[optB88-vdW] cubic perovskite cesium cadmium fluoride [Pm-3m]: unit cell volume (Z = 1) = 92.88 Å³
[r2SCAN] orthorhombic Nb1 W1 [Cmme]: conventional cell volume = 134.7 Å³, number of atoms in the cell = 8, volume per atom = 16.84 Å³
[PBE+D4] trigonal As3 Ga4 P1 [P3m1]: conventional cell volume = 177.9 Å³, number of formula units Z = 1, volume per atom = 22.24 Å³
[r2SCAN] Hf6OsBi2 [P-62m]: unit cell volume = 197.4 Å³, number of atoms in the cell = 9, volume per atom = 21.93 Å³
[r2SCAN] tetragonal Ag1 Zn1 [P4/mmm]: volume of the conventional unit cell (Z = 1) = 31.03 Å³, volume per atom = 15.52 Å³
[MACE-MPA-0+D3(BJ) (machine-learned potential)] triclinic Mn1 Re1 S4 [P-1]: unit cell volume (Z = 2) = 210.1 Å³, volume per atom = 17.51 Å³
[PBEsol] K2ScBO4 [F-43m]: cell volume = 481.1 Å³, number of atoms in the cell = 32, volume per atom = 15.03 Å³
[PET-OMat-S (machine-learned potential)] tetragonal Al2 Mn1 Mo3 [P4mm]: volume of the unit cell = 87.83 Å³, number of formula units Z = 1
[r2SCAN] monoclinic ordered In0.25Al0.75P0.75As0.25 [Cm]: unit cell volume = 357.0 Å³, number of atoms in the cell = 16
[PET-OMat-S (machine-learned potential)] Zn3Y2Mn [P4/mmm]: unit cell volume = 119.2 Å³, number of atoms in the cell = 6, volume per atom = 19.87 Å³
[r²SCAN+U+rVV10] triclinic Ag4 Cl12 Mn2 Na1 [P-1]: volume of the conventional unit cell = 440.4 Å³, number of formula units Z = 1, volume per atom = 23.18 Å³
[rVV10] triclinic Br3 Cl4 Hf2 I1 [P1]: unit cell volume = 311.4 Å³, number of formula units Z = 1
[rev-vdW-DF2] GaAlN2 [P3m1]: unit cell volume = 44.40 Å³, number of formula units Z = 1, volume per atom = 11.10 Å³
[r²SCAN+SOC] tetragonal Ag1 Zn1 Zr1 [I4mm]: conventional cell volume = 107.2 Å³, number of atoms in the cell = 6
[vdW-DF-cx] PbHg2Zn2Se5 [I-4m2]: unit cell volume = 562.2 Å³, number of atoms in the cell = 20, volume per atom = 28.11 Å³
[r²SCAN+U] triclinic vanadium dioxide [P1]: cell volume V = 213.2 Å³, number of atoms in the cell = 21
[PET-MAD-S 1.6 (machine-learned potential)] NaLiB2F8 [Amm2]: unit cell volume = 262.8 Å³, number of atoms in the cell = 24, volume per atom = 10.95 Å³
[r²SCAN+rVV10] LaThC [R3m]: unit-cell volume (hexagonal axes, 9 atoms) = 237.6 Å³
[r²SCAN+rVV10] hexagonal S2 Sn1 Ta1 [P6_3/mmc]: volume of the unit cell (8 atoms) = 165.8 Å³
[GFN1-xTB (tight binding)] Al2InGa2P3As2 [Cm]: unit cell volume = 454.2 Å³, number of formula units Z = 2, volume per atom = 22.71 Å³
[EAM (force field)] tetragonal Fe2 W1 Zr1 [P4/mmm]: unit cell volume = 57.46 Å³, number of atoms in the cell = 4
[PET-OMat-S (machine-learned potential)] rhombohedral ordered Ge0.2Si0.8 [R-3m]: unit cell volume (hexagonal axes) = 629.6 Å³, number of atoms in the cell = 30
[vdW-DF-cx] trigonal Bi1 Ge1 O6 Sb1 [P312]: unit cell volume = 115.5 Å³, number of formula units Z = 1
[PBEsol] tetragonal Pd2 Ta1 [I4/mmm]: conventional cell volume (Z = 2) = 93.15 Å³